Calculated properties

Formula & Symmetry & System & Theory & Remark & Result \\
\hline
FrLaZnTe3 & Cmcm & - & r²SCAN+rVV10 & - & V$_{zz}$ at the Zn nucleus -3.44 ×10²¹ V/m²; EFG asymmetry parameter η at the Zn site 0.31; absolute value of eQV_zz/h at the zinc nucleus 10.2 MHz; highest zero-field quadrupole resonance frequency of the Zn nuclei 2.99 MHz \\
amorphous Hf-Al-Zr-Ti-O (cation ratio Hf:Al:Zr:Ti = 60:19:16:5) & - & - & r²SCAN+rVV10 & a learned potential made the glass & Cahill-Pohl minimum thermal conductivity at 300 K 0.96 W m-1 K-1; Cahill-Pohl minimum thermal conductivity at high temperature 1.1 W m-1 K-1; longitudinal wave velocity 5.05 km/s; transverse elastic wave velocity 2.57 km/s \\
Ca$_6$Ge$_2$N & Fm$\bar{3}$m, #225 & - & r2SCAN meta-GGA & - & electron count per formula unit in the interstitial region 0.52 \\
SnNi$_3$ & P6$_3$/mmc, #194 & +0.8% biaxial strain in the (0001) plane & GGA-PBEsol & - & D(E) averaged from about 0.2 eV below to about 0.2 eV above E$_F$ 0.605 states/eV per atom; E$_{strained}$ − E$_{unstrained}$ 1.660 meV per atom; ⟨σ$_∥$⟩ (tension positive) 2.601 GPa \\
C$_8$H$_5$F$_3$OS & P2$_1$/c, #14 & - & r²SCAN+rVV10 & - & average atomic basin volume of carbon from Bader analysis 9.7 Å^3; average atomic basin volume of hydrogen from Bader analysis 6.2 Å^3; average atomic basin volume of oxygen from Bader analysis 18.6 Å^3; average atomic basin volume of sulfur from Bader analysis 25.5 Å^3; average atomic basin volume of fluorine from Bader analysis 15.0 Å^3 \\
Sr on SiGe(001) & - & - & r2SCAN meta-GGA & - & interface energy -1.04 J/m^2 \\
Ru$_2$SrO$_6$ & P$\bar{3}$1m, #162 & (10$\bar{1}$0) facet, terminated by 2 O over Ru & r2SCAN meta-GGA & - & sphere-integrated magnetisation of the outermost ruthenium atoms 0.19 Bohr magnetons \\
Nb$_3$Ta$_4$ & P6/mmm, #191 & -1.2% biaxial strain in the (0001) plane & HSE06 hybrid DFT & - & lowest optical-branch frequency at the BZ center (negative for an imaginary mode) 85.75 cm⁻¹ \\
Sn$_3$Ca$_5$S$_{11}$ & P$\bar{1}$, #2 & - & r²SCAN+rVV10 & - & electron effective mass 0.79 m₀ \\
RhNa$_4$H$_5$ & I4/m, #87 & - & r²SCAN+rVV10 & - & formation enthalpy -0.23 eV atom⁻¹ \\
C$_{16}$H$_{12}$ClN$_3$S & P$\bar{1}$, #2 & - & r²SCAN+rVV10 & - & S 3p orbital occupancy per atom 3.8; barycentre of the filled part of the S 3p band referenced to the valence band edge E$_v$ -3.53 eV; Cl 3p orbital occupancy per atom 5.1; barycentre of the filled part of the Cl 3p band referenced to the valence band edge E$_v$ -3.54 eV \\
Tl$_2$BaSb & P4/mmm, #123 & (112) facet & r²SCAN+rVV10 & - & work function 3.09 eV \\